Simulation summary

| Compound | Space group | Method | Remark | Magnetic moment per formula unit [μB] |
|---|---|---|---|---|
| ScTi5W2Zn4 | I4/mmm | AM05 | - | 0.45 |
| GdCo4P4 | P4/mmm | DFT (r2SCAN) | - | 7.55 |
| LiVI3 | P63/mmc | PBEsol+SOC | not the ground state | 3.00 |
| MnCo3Fe2Ni2 | P-4m2 | DFT (r2SCAN) | not the ground state | 15.98 |
| TlGeCl3 | R3c | rev-vdW-DF2 | - | 0.00 |
| MnFeGe2 | P4/mmm | N12 | other calculations of this phase find no net moment | 0.56 |
| inverse Heusler Mn2RuSi | - | revTPSS | doubtful; other calculations of this phase find no net moment | 2.01 |
| Zr3CoNiIrAl3 | P-6 | DFT (r2SCAN) | - | 0.65 |